DFT results

According to r2SCAN+U, V<sub>3</sub>OF<sub>5</sub> in No. 12 (T = 300 K) has a κ<sub>lat</sub> of 9.4 W m-1 K-1, a lattice contribution to thermal conductivity in the isotopically pure limit of 9.4 W m-1 K-1, a κ<sub>lat</sub> (grain size 100 nm) of 7.0 W m-1 K-1, a lattice component of thermal diffusivity of 3.3 mm²/s, a heat capacity at constant volume (C<sub>v</sub>) of 2.88 MJ/(m³ K) and a heat-capacity-weighted mean anharmonic linewidth relative to frequency (%) of 1.5.
According to r²SCAN, Nb<sub>2</sub>Ir<sub>2</sub>InSb in No. 122 (T = 600 K) has a κ<sub>lat</sub> of 7.4 W m-1 K-1, a lattice contribution to thermal conductivity in the isotopically pure limit of 7.4 W m-1 K-1, a κ<sub>lat</sub> (grain size 100 nm) of 4.9 W m-1 K-1, a lattice component of thermal diffusivity of 3.6 mm²/s, a heat capacity at constant volume (C<sub>v</sub>) of 2.05 MJ/(m³ K) and a heat-capacity-weighted mean anharmonic linewidth relative to frequency (%) of 0.89.
According to r2SCAN+rVV10, La<sub>2</sub>ZrSe<sub>5</sub> in No. 62 (T = 600 K) has a κ<sub>lat</sub> of 0.94 W m-1 K-1, a lattice contribution to thermal conductivity in the isotopically pure limit of 0.95 W m-1 K-1, a κ<sub>lat</sub> (grain size 100 nm) of 0.85 W m-1 K-1, a lattice component of thermal diffusivity of 0.57 mm²/s, a heat capacity at constant volume (C<sub>v</sub>) of 1.65 MJ/(m³ K) and a heat-capacity-weighted mean anharmonic linewidth relative to frequency (%) of 3.4.
According to r²SCAN, double perovskite LiNd<sub>2</sub>OsO<sub>6</sub> (T = 300 K) has a κ<sub>lat</sub> of 3.7 W m-1 K-1, a lattice contribution to thermal conductivity in the isotopically pure limit of 3.7 W m-1 K-1, a κ<sub>lat</sub> (grain size 100 nm) of 2.6 W m-1 K-1, a lattice component of thermal diffusivity of 1.4 mm²/s, a heat capacity at constant volume (C<sub>v</sub>) of 2.70 MJ/(m³ K) and a heat-capacity-weighted mean anharmonic linewidth relative to frequency (%) of 3.1.
According to r²SCAN, LaB5O9 in P21/c (at 600 K) has a κ<sub>lat</sub> of 2.4 W m-1 K-1, a lattice contribution to thermal conductivity in the isotopically pure limit of 2.4 W m-1 K-1, a κ<sub>lat</sub> (grain size 100 nm) of 2.1 W m-1 K-1, a lattice component of thermal diffusivity of 0.73 mm²/s, a heat capacity at constant volume (C<sub>v</sub>) of 3.29 MJ/(m³ K) and a heat-capacity-weighted mean anharmonic linewidth relative to frequency (%) of 2.3.
At the r²SCAN level, Sr<sub>6</sub>GaRu<sub>2</sub>O<sub>12</sub> in No. 12 (T = 300 K) (remark: metallic, and in good metals electrons carry most of the heat; the lattice part leaves out scattering by electrons, so may be too high) shows a κ<sub>lat</sub> of 3.6 W m-1 K-1, a lattice contribution to thermal conductivity in the isotopically pure limit of 3.7 W m-1 K-1, a κ<sub>lat</sub> (grain size 100 nm) of 2.7 W m-1 K-1, a lattice component of thermal diffusivity of 1.4 mm²/s, a heat capacity at constant volume (C<sub>v</sub>) of 2.52 MJ/(m³ K) and a heat-capacity-weighted mean anharmonic linewidth relative to frequency (%) of 3.2.
According to r²SCAN, YN in P63/mmc (at 300 K) has a κ<sub>lat</sub> of 46 W m-1 K-1, a lattice contribution to thermal conductivity in the isotopically pure limit of 46 W m-1 K-1, a κ<sub>lat</sub> (grain size 100 nm) of 21 W m-1 K-1, a lattice component of thermal diffusivity of 23 mm²/s, a heat capacity at constant volume (C<sub>v</sub>) of 1.97 MJ/(m³ K) and a heat-capacity-weighted mean anharmonic linewidth relative to frequency (%) of 1.4.
According to r2SCAN+U, AgFeO4 in P-1 (at 300 K) has a κ<sub>lat</sub> (a axis) of 4.2 W m-1 K-1, a lattice thermal conductivity κ<sub>l</sub> in the b direction of 5.5 W m-1 K-1 and a c-axis lattice thermal conductivity of 4.9 W m-1 K-1.
At the r²SCAN level, BaBi<sub>2</sub>Al<sub>4</sub>O<sub>12</sub> in No. 87 (T = 300 K) shows a κ<sub>lat</sub> of 5.3 W m-1 K-1, a lattice contribution to thermal conductivity in the isotopically pure limit of 5.4 W m-1 K-1, a κ<sub>lat</sub> (grain size 100 nm) of 3.4 W m-1 K-1, a lattice component of thermal diffusivity of 2.1 mm²/s, a heat capacity at constant volume (C<sub>v</sub>) of 2.50 MJ/(m³ K) and a heat-capacity-weighted mean anharmonic linewidth relative to frequency (%) of 1.2.
At the r²SCAN level, Ba<sub>2</sub>La<sub>3</sub>Si<sub>3</sub>O<sub>12</sub>F in No. 176 (T = 300 K) shows a κ<sub>lat</sub> of 2.6 W m-1 K-1, a lattice contribution to thermal conductivity in the isotopically pure limit of 2.6 W m-1 K-1, a κ<sub>lat</sub> (grain size 100 nm) of 1.8 W m-1 K-1, a lattice component of thermal diffusivity of 1.3 mm²/s, a heat capacity at constant volume (C<sub>v</sub>) of 2.06 MJ/(m³ K) and a heat-capacity-weighted mean anharmonic linewidth relative to frequency (%) of 2.5.
At the r²SCAN level, CaCu<sub>3</sub>Ga<sub>2</sub>Sb<sub>2</sub>O<sub>12</sub> in No. 201 (T = 300 K) shows a κ<sub>lat</sub> of 8.7 W m-1 K-1, a lattice contribution to thermal conductivity in the isotopically pure limit of 8.8 W m-1 K-1, a κ<sub>lat</sub> (grain size 100 nm) of 5.5 W m-1 K-1, a lattice component of thermal diffusivity of 2.9 mm²/s, a heat capacity at constant volume (C<sub>v</sub>) of 3.04 MJ/(m³ K) and a heat-capacity-weighted mean anharmonic linewidth relative to frequency (%) of 1.5.
At the r2SCAN+U level, NdTiO3 in Pnma (at 300 K) shows a κ<sub>lat</sub> (a axis) of 5.4 W m-1 K-1, a lattice thermal conductivity κ<sub>l</sub> in the b direction of 5.8 W m-1 K-1 and a c-axis lattice thermal conductivity of 6.3 W m-1 K-1.
At the r²SCAN level, CuMg(SO<sub>4</sub>)<sub>2</sub> in No. 14 (T = 300 K) shows a κ<sub>lat</sub> (a axis) of 4.0 W m-1 K-1, a lattice thermal conductivity κ<sub>l</sub> in the b direction of 4.7 W m-1 K-1 and a c-axis lattice thermal conductivity of 4.7 W m-1 K-1.
At the r2SCAN+U level, Zn<sub>2</sub>FeSbO<sub>6</sub> in No. 146 (T = 300 K) shows a κ<sub>lat</sub> (a axis) of 5.7 W m-1 K-1, a lattice thermal conductivity κ<sub>l</sub> in the b direction of 5.7 W m-1 K-1 and a c-axis lattice thermal conductivity of 6.1 W m-1 K-1.
At the r²SCAN level, PdPtTeO<sub>6</sub> in No. 163 (T = 300 K) shows a κ<sub>lat</sub> (a axis) of 20 W m-1 K-1, a lattice thermal conductivity κ<sub>l</sub> in the b direction of 20 W m-1 K-1 and a c-axis lattice thermal conductivity of 9.6 W m-1 K-1.
According to r²SCAN, orthorhombic beryllium silicon nitride in No. 33 (T = 600 K) has a κ<sub>lat</sub> (a axis) of 53 W m-1 K-1, a lattice thermal conductivity κ<sub>l</sub> in the b direction of 51 W m-1 K-1 and a c-axis lattice thermal conductivity of 54 W m-1 K-1.
At the r²SCAN level, BaCuO<sub>2</sub>(O<sub>2</sub>) in No. 2 (T = 300 K) shows a κ<sub>lat</sub> of 2.7 W m-1 K-1, a lattice contribution to thermal conductivity in the isotopically pure limit of 2.7 W m-1 K-1, a κ<sub>lat</sub> (grain size 100 nm) of 2.0 W m-1 K-1, a lattice component of thermal diffusivity of 1.2 mm²/s and a heat capacity at constant volume (C<sub>v</sub>) of 2.20 MJ/(m³ K).
According to r²SCAN, AgCrSnSe4 in Imma (at 600 K) has a κ<sub>lat</sub> of 1.4 W m-1 K-1, a lattice contribution to thermal conductivity in the isotopically pure limit of 1.4 W m-1 K-1, a κ<sub>lat</sub> (grain size 100 nm) of 1.0 W m-1 K-1, a lattice component of thermal diffusivity of 0.84 mm²/s, a heat capacity at constant volume (C<sub>v</sub>) of 1.71 MJ/(m³ K) and a heat-capacity-weighted mean anharmonic linewidth relative to frequency (%) of 4.3.
At the r²SCAN level, LaDy<sub>3</sub>S<sub>6</sub> in No. 11 (T = 300 K) shows a κ<sub>lat</sub> of 3.4 W m-1 K-1, a lattice contribution to thermal conductivity in the isotopically pure limit of 3.4 W m-1 K-1, a κ<sub>lat</sub> (grain size 100 nm) of 2.2 W m-1 K-1, a lattice component of thermal diffusivity of 2.1 mm²/s, a heat capacity at constant volume (C<sub>v</sub>) of 1.60 MJ/(m³ K) and a heat-capacity-weighted mean anharmonic linewidth relative to frequency (%) of 1.7.
According to r²SCAN, ZnGa<sub>2</sub>Se<sub>2</sub>S<sub>2</sub> in No. 5 (T = 600 K) has a κ<sub>lat</sub> of 4.9 W m-1 K-1, a lattice contribution to thermal conductivity in the isotopically pure limit of 5.0 W m-1 K-1, a κ<sub>lat</sub> (grain size 100 nm) of 2.9 W m-1 K-1, a lattice component of thermal diffusivity of 2.7 mm²/s, a heat capacity at constant volume (C<sub>v</sub>) of 1.79 MJ/(m³ K) and a heat-capacity-weighted mean anharmonic linewidth relative to frequency (%) of 2.4.
According to r2SCAN+U, FeRhF<sub>6</sub> in No. 148 (T = 600 K) has a κ<sub>lat</sub> of 6.3 W m-1 K-1, a lattice contribution to thermal conductivity in the isotopically pure limit of 6.3 W m-1 K-1, a κ<sub>lat</sub> (grain size 100 nm) of 5.1 W m-1 K-1, a lattice component of thermal diffusivity of 2.0 mm²/s, a heat capacity at constant volume (C<sub>v</sub>) of 3.23 MJ/(m³ K) and a heat-capacity-weighted mean anharmonic linewidth relative to frequency (%) of 4.3.
According to r2SCAN+U, manganese(II) metasilicate clinopyroxene (T = 600 K) has a κ<sub>lat</sub> of 2.4 W m-1 K-1, a lattice contribution to thermal conductivity in the isotopically pure limit of 2.4 W m-1 K-1, a κ<sub>lat</sub> (grain size 100 nm) of 2.1 W m-1 K-1, a lattice component of thermal diffusivity of 0.74 mm²/s, a heat capacity at constant volume (C<sub>v</sub>) of 3.18 MJ/(m³ K) and a heat-capacity-weighted mean anharmonic linewidth relative to frequency (%) of 5.1.
According to r²SCAN, Ba<sub>2</sub>YNbO<sub>6</sub> (barium yttrium niobate) in No. 87 (T = 300 K) has a κ<sub>lat</sub> (a axis) of 1.8 W m-1 K-1, a lattice thermal conductivity κ<sub>l</sub> in the b direction of 1.8 W m-1 K-1 and a c-axis lattice thermal conductivity of 1.9 W m-1 K-1.
According to r2SCAN+U, Cu<sub>2</sub>NiO<sub>4</sub> in No. 15 (T = 300 K) has a κ<sub>lat</sub> (a axis) of 7.3 W m-1 K-1, a lattice thermal conductivity κ<sub>l</sub> in the b direction of 8.8 W m-1 K-1 and a c-axis lattice thermal conductivity of 7.5 W m-1 K-1.